DFT-r2SCAN run on PuPdIn [P63/mmc] finished: E_above_hull = 38 meV/atom, cohesive energy (E_coh) = 3.90 eV atom⁻¹, DOS(E_F) = 0.82 per eV per atom, bare Sommerfeld coefficient = 5.82 mJ/(mol K²), theoretical density = 12.21 g cm⁻³, ΔE_f with SOC = -0.639 eV atom⁻¹
DFT-r2SCAN run on YMgPd5As2 [P4/mmm] finished: E_above_hull = 56 meV/atom, cohesive energy (E_coh) = 4.32 eV atom⁻¹, DOS(E_F) = 0.26 per eV per atom, bare Sommerfeld coefficient = 5.40 mJ/(mol K²), theoretical density = 8.67 g cm⁻³
DFT-r2SCAN run on KLiMnN2 [C2/m] finished: E_above_hull = 34 meV/atom, cohesive energy (E_coh) = 3.50 eV atom⁻¹, DOS(E_F) = 0.26 per eV per atom, bare Sommerfeld coefficient = 3.05 mJ/(mol K²), theoretical density = 3.22 g cm⁻³
DFT-r2SCAN run on BaCaGe2Mg2 [P-3m1] finished: E_above_hull = 66 meV/atom, cohesive energy (E_coh) = 3.14 eV atom⁻¹, DOS(E_F) = 0.09 per eV per atom, bare Sommerfeld coefficient = 1.32 mJ/(mol K²), theoretical density = 3.88 g cm⁻³
DFT-r2SCAN run on ZrAu3Zn [C2/m] finished: E_above_hull = 13 meV/atom, cohesive energy (E_coh) = 3.95 eV atom⁻¹, DOS(E_F) = 0.25 per eV per atom, bare Sommerfeld coefficient = 2.90 mJ/(mol K²), theoretical density = 14.04 g cm⁻³, ΔE_f with SOC = -0.485 eV atom⁻¹
DFT-r2SCAN run on La3Cu2In4 [C2/m] finished: E_above_hull = 17 meV/atom, cohesive energy (E_coh) = 3.76 eV atom⁻¹, DOS(E_F) = 0.63 per eV per atom, bare Sommerfeld coefficient = 13.50 mJ/(mol K²), theoretical density = 7.13 g cm⁻³
DFT-r2SCAN run on CeNiBiH2 [P63/mmc] finished: E_above_hull = 11 meV/atom, cohesive energy (E_coh) = 3.68 eV atom⁻¹, DOS(E_F) = 0.17 per eV per atom, bare Sommerfeld coefficient = 2.00 mJ/(mol K²), theoretical density = 9.03 g cm⁻³, ΔE_f with SOC = -0.544 eV atom⁻¹
DFT-r2SCAN run on Ba4NbO12Rh3 [R-3m] finished: E_above_hull = 0.0 meV/atom, cohesive energy (E_coh) = 5.54 eV atom⁻¹, DOS(E_F) = 0.08 per eV per atom, bare Sommerfeld coefficient = 4.0 mJ/(mol K²), theoretical density = 6.95 g cm⁻³